## RhAgS₂ in R-3m
r²SCAN results
remark: has imaginary modes
most negative phonon frequency: -21 cm⁻¹
highest phonon frequency ω_max: 412 cm⁻¹

## Bi-2234 (Cu₄Bi₂Ca₃Sr₂O₁₂)
r2SCAN+rVV10 results
remark: has imaginary modes
most negative phonon frequency: -267 cm⁻¹

## HfAl₂O₅ in Cmcm
r²SCAN results
remark: has imaginary modes
most negative phonon frequency: -113 cm⁻¹
highest phonon frequency ω_max: 932 cm⁻¹
frequency of the uppermost LO branch as q → 0: 932 cm⁻¹

## ordered Zr₀.₇₅Ti₀.₂₅O₂ in I-42m
r²SCAN results
remark: has imaginary modes
most negative phonon frequency: -18 cm⁻¹
highest phonon frequency ω_max: 799 cm⁻¹
frequency of the uppermost LO branch as q → 0: 799 cm⁻¹

## elpasolite FeKRb₂F₆
r2SCAN+U results
remark: has imaginary modes
most negative phonon frequency: -56 cm⁻¹
highest phonon frequency ω_max: 542 cm⁻¹
frequency of the uppermost LO branch as q → 0: 542 cm⁻¹

## ZrMoO5 in C2/c
r²SCAN results
remark: has imaginary modes
most negative phonon frequency: -17 cm⁻¹
highest phonon frequency ω_max: 980 cm⁻¹
frequency of the uppermost LO branch as q → 0: 974 cm⁻¹

## In₄BaF₁₂ in Im-3m
r²SCAN results
remark: has imaginary modes
most negative phonon frequency: -207 cm⁻¹

## Sr₄GeS₅ in I4
r2SCAN+rVV10 results
remark: has imaginary modes
most negative phonon frequency: -44 cm⁻¹
highest phonon frequency ω_max: 319 cm⁻¹
frequency of the uppermost LO branch as q → 0: 319 cm⁻¹